Computed values

r2SCAN meta-GGA run on CuAu₆ (R3̄m, no. 166) finished: free-carrier plasma frequency = 8.55 eV, vF,rms = 13.1 ×10⁵ m/s, ρ0λ product = 8.95 ×10⁻¹⁶ Ω m², minimum unscreened plasma frequency = 8.40 eV, ωp,max = 8.62 eV, resistivity–mean free path product along the best axis = 8.84 ×10⁻¹⁶ Ω m²
r2SCAN meta-GGA run on MgCo4Sn6 (I-42m) finished: free-carrier plasma frequency = 2.79 eV, vF,rms = 3.57 ×10⁵ m/s, ρ0λ product = 25.0 ×10⁻¹⁶ Ω m², minimum unscreened plasma frequency = 2.24 eV, ωp,max = 3.03 eV, resistivity–mean free path product along the best axis = 21.8 ×10⁻¹⁶ Ω m²
r2SCAN meta-GGA run on ZnIn6Ga (Amm2) finished: free-carrier plasma frequency = 9.00 eV, vF,rms = 13.2 ×10⁵ m/s, ρ0λ product = 8.37 ×10⁻¹⁶ Ω m², minimum unscreened plasma frequency = 8.87 eV, ωp,max = 9.17 eV, resistivity–mean free path product along the best axis = 7.87 ×10⁻¹⁶ Ω m²
r2SCAN meta-GGA run on Pd₃Au₂Sb₂ (C2/m, no. 12) finished: free-carrier plasma frequency = 5.36 eV, vF,rms = 9.34 ×10⁵ m/s, ρ0λ product = 16.5 ×10⁻¹⁶ Ω m², minimum unscreened plasma frequency = 3.54 eV, ωp,max = 6.18 eV, resistivity–mean free path product along the best axis = 12.8 ×10⁻¹⁶ Ω m²
r2SCAN+U run on AgCrPuO6 (P-31c) finished: free-carrier plasma frequency = 1.28 eV, vF,rms = 1.62 ×10⁵ m/s, ρ0λ product = 53.8 ×10⁻¹⁶ Ω m², minimum unscreened plasma frequency = 0.97 eV, ωp,max = 1.74 eV, resistivity–mean free path product along the best axis = 32.6 ×10⁻¹⁶ Ω m²
r2SCAN+rVV10 run on NiAsTe4 (P2/m) finished: free-carrier plasma frequency = 3.24 eV, vF,rms = 4.21 ×10⁵ m/s, ρ0λ product = 21.5 ×10⁻¹⁶ Ω m², minimum unscreened plasma frequency = 3.07 eV, ωp,max = 3.36 eV, resistivity–mean free path product along the best axis = 20.0 ×10⁻¹⁶ Ω m²
r2SCAN meta-GGA run on HfRuAl (P-62m) finished: free-carrier plasma frequency = 3.41 eV, vF,rms = 3.35 ×10⁵ m/s, ρ0λ product = 15.4 ×10⁻¹⁶ Ω m², minimum unscreened plasma frequency = 3.27 eV, ωp,max = 3.68 eV, resistivity–mean free path product along the best axis = 13.4 ×10⁻¹⁶ Ω m²
r2SCAN meta-GGA run on LaCu2Zn2 (I4/mmm) finished: free-carrier plasma frequency = 5.74 eV, vF,rms = 5.94 ×10⁵ m/s, ρ0λ product = 9.47 ×10⁻¹⁶ Ω m², minimum unscreened plasma frequency = 5.28 eV, ωp,max = 5.95 eV, resistivity–mean free path product along the best axis = 8.80 ×10⁻¹⁶ Ω m²
r2SCAN+rVV10 run on MgBi₃ (Imm2, no. 44) finished: free-carrier plasma frequency = 5.93 eV, vF,rms = 8.03 ×10⁵ m/s, ρ0λ product = 13.2 ×10⁻¹⁶ Ω m², minimum unscreened plasma frequency = 3.90 eV, ωp,max = 8.20 eV, resistivity–mean free path product along the best axis = 8.33 ×10⁻¹⁶ Ω m²
r2SCAN meta-GGA run on Ca₂MgAl (P4/mmm, no. 123) finished: free-carrier plasma frequency = 4.62 eV, vF,rms = 6.42 ×10⁵ m/s, ρ0λ product = 16.4 ×10⁻¹⁶ Ω m², minimum unscreened plasma frequency = 4.44 eV, ωp,max = 4.70 eV, resistivity–mean free path product along the best axis = 15.6 ×10⁻¹⁶ Ω m²
r2SCAN meta-GGA run on Y₄CuSe₃ (Cmmm, no. 65) finished: free-carrier plasma frequency = 2.81 eV, vF,rms = 3.39 ×10⁵ m/s, ρ0λ product = 23.9 ×10⁻¹⁶ Ω m², minimum unscreened plasma frequency = 2.58 eV, ωp,max = 3.00 eV, resistivity–mean free path product along the best axis = 22.0 ×10⁻¹⁶ Ω m²
r2SCAN meta-GGA run on RhZnIn (P6̄2m, no. 189) finished: free-carrier plasma frequency = 5.36 eV, vF,rms = 6.71 ×10⁵ m/s, ρ0λ product = 11.9 ×10⁻¹⁶ Ω m², minimum unscreened plasma frequency = 5.00 eV, ωp,max = 5.54 eV, resistivity–mean free path product along the best axis = 11.3 ×10⁻¹⁶ Ω m²
r2SCAN meta-GGA run on Ti₂Ni₂Pd (P4/mbm, no. 127) finished: free-carrier plasma frequency = 2.83 eV, vF,rms = 2.71 ×10⁵ m/s, ρ0λ product = 18.4 ×10⁻¹⁶ Ω m², minimum unscreened plasma frequency = 2.37 eV, ωp,max = 3.59 eV, resistivity–mean free path product along the best axis = 11.9 ×10⁻¹⁶ Ω m²
r2SCAN meta-GGA run on V₄Mn₃Ir (Pmmm, no. 47) finished: free-carrier plasma frequency = 4.30 eV, vF,rms = 3.85 ×10⁵ m/s, ρ0λ product = 12.0 ×10⁻¹⁶ Ω m², minimum unscreened plasma frequency = 3.87 eV, ωp,max = 4.58 eV, resistivity–mean free path product along the best axis = 9.40 ×10⁻¹⁶ Ω m²
r2SCAN meta-GGA run on Zr₂Rh₂Ga (Immm, no. 71) finished: free-carrier plasma frequency = 4.29 eV, vF,rms = 4.04 ×10⁵ m/s, ρ0λ product = 12.2 ×10⁻¹⁶ Ω m², minimum unscreened plasma frequency = 3.21 eV, ωp,max = 5.18 eV, resistivity–mean free path product along the best axis = 9.20 ×10⁻¹⁶ Ω m²
r2SCAN meta-GGA run on PdSe (P4₂/mmc, no. 131) finished: free-carrier plasma frequency = 1.30 eV, vF,rms = 2.70 ×10⁵ m/s, ρ0λ product = 87.3 ×10⁻¹⁶ Ω m², minimum unscreened plasma frequency = 1.16 eV, ωp,max = 1.53 eV, resistivity–mean free path product along the best axis = 61.1 ×10⁻¹⁶ Ω m²
r2SCAN meta-GGA run on CuInTiSe₃ (Cmcm, no. 63) finished: free-carrier plasma frequency = 0.65 eV, vF,rms = 2.13 ×10⁵ m/s, ρ0λ product = 281 ×10⁻¹⁶ Ω m², minimum unscreened plasma frequency = 0.33 eV, ωp,max = 0.91 eV, resistivity–mean free path product along the best axis = 148 ×10⁻¹⁶ Ω m²
r2SCAN meta-GGA run on La₂PdAl₁₀ (I4/mmm, no. 139) finished: free-carrier plasma frequency = 3.32 eV, vF,rms = 6.25 ×10⁵ m/s, ρ0λ product = 30.0 ×10⁻¹⁶ Ω m², minimum unscreened plasma frequency = 2.02 eV, ωp,max = 3.80 eV, resistivity–mean free path product along the best axis = 23.6 ×10⁻¹⁶ Ω m²
r2SCAN+rVV10 run on La₅NSe₄ (I4/mmm, no. 139) finished: free-carrier plasma frequency = 3.81 eV, vF,rms = 5.62 ×10⁵ m/s, ρ0λ product = 19.5 ×10⁻¹⁶ Ω m², minimum unscreened plasma frequency = 2.71 eV, ωp,max = 4.25 eV, resistivity–mean free path product along the best axis = 15.7 ×10⁻¹⁶ Ω m²
r2SCAN meta-GGA run on Fe₂RhPt (P4/mmm, no. 123) finished: free-carrier plasma frequency = 4.33 eV, vF,rms = 4.37 ×10⁵ m/s, ρ0λ product = 12.0 ×10⁻¹⁶ Ω m², minimum unscreened plasma frequency = 3.31 eV, ωp,max = 5.87 eV, resistivity–mean free path product along the best axis = 6.68 ×10⁻¹⁶ Ω m²
r2SCAN meta-GGA run on PtTi3Se6 (R-3) finished: free-carrier plasma frequency = 2.07 eV, vF,rms = 3.16 ×10⁵ m/s, ρ0λ product = 38.6 ×10⁻¹⁶ Ω m², minimum unscreened plasma frequency = 1.95 eV, ωp,max = 2.12 eV, resistivity–mean free path product along the best axis = 37.8 ×10⁻¹⁶ Ω m²
r2SCAN meta-GGA run on Pd₄Al₃Ge (R3, no. 146) finished: free-carrier plasma frequency = 4.55 eV, vF,rms = 7.74 ×10⁵ m/s, ρ0λ product = 19.1 ×10⁻¹⁶ Ω m², minimum unscreened plasma frequency = 4.53 eV, ωp,max = 4.58 eV, resistivity–mean free path product along the best axis = 19.0 ×10⁻¹⁶ Ω m²
r2SCAN meta-GGA run on Nb₅Mo₄Pd (P4/mmm, no. 123) finished: free-carrier plasma frequency = 4.64 eV, vF,rms = 3.82 ×10⁵ m/s, ρ0λ product = 11.0 ×10⁻¹⁶ Ω m², minimum unscreened plasma frequency = 4.42 eV, ωp,max = 4.75 eV, resistivity–mean free path product along the best axis = 9.76 ×10⁻¹⁶ Ω m²
r2SCAN+rVV10 run on telluronevskite (Bi₃TeSe₂) finished: free-carrier plasma frequency = 0.67 eV, vF,rms = 3.45 ×10⁵ m/s, ρ0λ product = 393 ×10⁻¹⁶ Ω m², minimum unscreened plasma frequency = 0.23 eV, ωp,max = 0.81 eV, resistivity–mean free path product along the best axis = 275 ×10⁻¹⁶ Ω m²
r2SCAN+rVV10 run on BaSr2Zn2Ge2 (R-3m) finished: free-carrier plasma frequency = 1.72 eV, vF,rms = 3.59 ×10⁵ m/s, ρ0λ product = 61.5 ×10⁻¹⁶ Ω m², minimum unscreened plasma frequency = 1.52 eV, ωp,max = 1.82 eV, resistivity–mean free path product along the best axis = 54.8 ×10⁻¹⁶ Ω m²
r2SCAN meta-GGA run on CuAu₆In (P4/mmm, no. 123) finished: free-carrier plasma frequency = 7.72 eV, vF,rms = 11.4 ×10⁵ m/s, ρ0λ product = 9.66 ×10⁻¹⁶ Ω m², minimum unscreened plasma frequency = 7.67 eV, ωp,max = 7.74 eV, resistivity–mean free path product along the best axis = 9.58 ×10⁻¹⁶ Ω m²
r2SCAN meta-GGA run on Ti₈Nb₂Ir (C2/m, no. 12) finished: free-carrier plasma frequency = 2.17 eV, vF,rms = 1.72 ×10⁵ m/s, ρ0λ product = 19.7 ×10⁻¹⁶ Ω m², minimum unscreened plasma frequency = 1.91 eV, ωp,max = 2.46 eV, resistivity–mean free path product along the best axis = 15.5 ×10⁻¹⁶ Ω m²
r2SCAN meta-GGA run on Zr₂MnSi₂ (C2/m, no. 12) finished: free-carrier plasma frequency = 1.89 eV, vF,rms = 2.46 ×10⁵ m/s, ρ0λ product = 37.0 ×10⁻¹⁶ Ω m², minimum unscreened plasma frequency = 1.43 eV, ωp,max = 2.20 eV, resistivity–mean free path product along the best axis = 29.5 ×10⁻¹⁶ Ω m²
r2SCAN+rVV10 run on CuAs₂Se (P3m1, no. 156) finished: free-carrier plasma frequency = 4.19 eV, vF,rms = 6.11 ×10⁵ m/s, ρ0λ product = 17.7 ×10⁻¹⁶ Ω m², minimum unscreened plasma frequency = 3.11 eV, ωp,max = 4.64 eV, resistivity–mean free path product along the best axis = 14.7 ×10⁻¹⁶ Ω m²
r2SCAN meta-GGA run on Ta2RhPt (P4/mmm) finished: free-carrier plasma frequency = 6.84 eV, vF,rms = 6.77 ×10⁵ m/s, ρ0λ product = 7.57 ×10⁻¹⁶ Ω m², minimum unscreened plasma frequency = 6.75 eV, ωp,max = 7.03 eV, resistivity–mean free path product along the best axis = 7.55 ×10⁻¹⁶ Ω m²
r2SCAN meta-GGA run on Ag₅Zn₂Sn (I4/mmm, no. 139) finished: free-carrier plasma frequency = 7.12 eV, vF,rms = 11.7 ×10⁵ m/s, ρ0λ product = 11.7 ×10⁻¹⁶ Ω m², minimum unscreened plasma frequency = 6.85 eV, ωp,max = 7.25 eV, resistivity–mean free path product along the best axis = 11.3 ×10⁻¹⁶ Ω m²
r2SCAN meta-GGA run on BaPdAgIn (R3m, no. 160) finished: free-carrier plasma frequency = 4.94 eV, vF,rms = 7.08 ×10⁵ m/s, ρ0λ product = 15.8 ×10⁻¹⁶ Ω m², minimum unscreened plasma frequency = 2.44 eV, ωp,max = 5.79 eV, resistivity–mean free path product along the best axis = 12.1 ×10⁻¹⁶ Ω m²